r²SCAN run on Ca3Ga4Al4 in Immm finished: Ca 3d contribution to N(E_F) in states per eV per Ca atom = 0.25, Ga 4s contribution to N(E_F) in states per eV per Ga atom = 0.050, Ga 4p contribution to N(E_F) in states per eV per Ga atom = 0.19, Al 3p contribution to N(E_F) in states per eV per Al atom = 0.14
r2SCAN+rVV10 run on NbRuTe in R-3m, 99Ru Mössbauer spectrum finished: isomeric shift of ruthenium referred to Ru metal = -0.02 mm/s, Ru Mössbauer quadrupole coupling constant e²qQ = 1.07 mm/s, principal EFG component V_zz at the Ru site = 13.8 ×10²¹ V/m², asymmetry parameter of the electric field gradient at Ru = 0.00
HSE run on KTlH2I4 in I422 (remark: doubtful) finished: orientationally averaged effective hole mass (harmonic average) = 0.962 m₀
r2SCAN+rVV10 run on InCmCl6 in C2 finished: principal EFG component V_zz at the In site = -1.02 ×10²¹ V/m², asymmetry parameter of the electric field gradient at In = 0.20, size of the In NMR quadrupolar coupling C_Q = 19.0 MHz, highest pure quadrupole resonance frequency of indium = 3.16 MHz